Simulation summary

Within r2SCAN meta-GGA, Sc₄SeS₃ (Cmmm, #65) is found to have a ρ (I ∥ a) at 300 K of 61 uOhm cm, a 300 K resistivity in the b direction of 42 uOhm cm and a resistivity parallel to c at 300 K of 34 uOhm cm.